Within PW91, CaB₂SnO₆ (R3̄) is found to have a unit-cell volume (hexagonal axes) of 340.4 Å³ and a number of atoms in the cell of 30. KBO₂ (R3̄c) was studied in RPBE, where its unit-cell volume (hexagonal axes) equals 1177 Å³ and its number of atoms in the cell equals 72. SiCl₂ (R3̄) was studied in r2SCAN+D4, where its unit-cell volume (hexagonal axes, 54 atoms) equals 1559 Å³. Sr24MoSi7O8 (Pm) was studied in r2SCANh, where its unit-cell volume (Z = 1) equals 1047 Å³. Hf₂TaTe₆ (C2/m) was studied in r2SCAN+D3(BJ)-ATM, where its unit-cell volume (Z = 2) equals 546.6 Å³. TiIrSi₂ (Pmn2₁) was studied in PBEsol, where its unit-cell volume (Z = 2) equals 110.8 Å³ and its volume per atom equals 13.85 Å³. EuRhH₅ (P2₁2₁2₁) was studied in r2SCAN, where its unit-cell volume equals 274.4 Å³, its number of atoms in the cell equals 28 and its volume per atom equals 9.800 Å³. Within r2SCAN, VNi2Zn (P4/mmm) is found to have a unit-cell volume of 46.31 Å³ and a number of atoms in the cell of 4. CeYRh₂P₂ (Pc) was studied in r2SCAN, where its unit-cell volume equals 225.8 Å³ and its number of formula units Z equals 2. WMoS₃Se (P3m1) was studied in vdW-DF3-opt1, where its unit-cell volume (6 atoms) equals 109.9 Å³. Within AM05, CaAg (Cmcm) is found to have a unit-cell volume of 210.4 Å³, a number of formula units Z of 4 and a volume per atom of 26.30 Å³. B1 InN was studied in LDA, where its unit-cell volume equals 99.18 Å³ and its number of formula units Z equals 4. Ga₃SbP₂ (Cc) was studied in HSE06, where its unit-cell volume equals 549.4 Å³ and its number of formula units Z equals 4. Within EAM (force field), B2 PdCu (Pm-3m) is found to have a unit-cell volume (2 atoms) of 27.31 Å³. Within PBE, Pt8GeSi3 (P2/m) is found to have a unit-cell volume of 193.8 Å³, a number of atoms in the cell of 12 and a volume per atom of 16.15 Å³. Within MACE-MPA-0+D3(BJ) (machine-learned potential), BiSbOSe₂ (Cmc2₁) is found to have a unit-cell volume of 470.2 Å³, a number of formula units Z of 4 and a volume per atom of 23.51 Å³. TiGe₂S₂O₄ (P1) was studied in PBEsol, where its unit-cell volume equals 158.8 Å³ and its number of atoms in the cell equals 9. CaYSe₂ (R3̄m) was studied in r2SCAN, where its unit-cell volume (hexagonal axes, 12 atoms) equals 296.9 Å³ and its volume per atom equals 24.74 Å³. LuNi₂B₂C (I4/mmm) was studied in PBE, where its unit-cell volume equals 127.2 Å³ and its number of formula units Z equals 2. ScFe₃Si₂ (P6/mmm) was studied in r2SCAN, where its unit-cell volume equals 80.58 Å³ and its number of atoms in the cell equals 6. Within r2SCAN, LiSnTe2 (R-3m) is found to have a unit-cell volume (hexagonal axes, 12 atoms) of 332.2 Å³. Within r2SCAN, V₂AuSn (I4/mmm) is found to have a unit-cell volume of 135.0 Å³ and a number of atoms in the cell of 8. Within MACE-MPA-0 (machine-learned potential), CaYZn₄ (Immm) is found to have a unit-cell volume (12 atoms) of 252.9 Å³. MgCdHgSe₃ (P4̄m2) was studied in PET-OMAD-S (machine-learned potential), where its unit-cell volume equals 331.9 Å³ and its number of atoms in the cell equals 12. Within r2SCAN+rVV10, MgHfN2 (I41/amd) is found to have a unit-cell volume of 177.3 Å³ and a number of formula units Z of 4. Ba₆Ti₄Nb₄O₁₉ (Cm) was studied in r2SCAN, where its unit-cell volume equals 907.5 Å³ and its number of formula units Z equals 2. Si5C4Ge (I-4m2) was studied in MACE-MPA-0 (machine-learned potential), where its unit-cell volume (20 atoms) equals 243.2 Å³ and its volume per atom equals 12.16 Å³. BiOsSe (P2₁/c) was studied in r2SCAN, where its unit-cell volume (Z = 4) equals 256.7 Å³ and its volume per atom equals 21.39 Å³. Within r2SCAN, CoReSe4 (Cmmm) is found to have a unit-cell volume (Z = 2) of 235.5 Å³. Within PBEsol, BaCdFeH6 (F-43m) is found to have a unit-cell volume (Z = 4) of 381.9 Å³. FeB-type YNi (Pnma) was studied in HSEsol, where its unit-cell volume equals 154.2 Å³ and its number of formula units Z equals 4. Within PET-MAD-S 1.6 (machine-learned potential), Pd3Cu (I4/mmm) is found to have a unit-cell volume (8 atoms) of 113.3 Å³ and a volume per atom of 14.17 Å³.